Computed values

HSE06 hybrid DFT gives substitutional Al on the In site adjacent to substitutional Mg on the In site in bixbyite indium oxide (remark: the host may rearrange around Al_In–Mg_In(+1)) a μ_spin(q = +1) of 2 μ_B.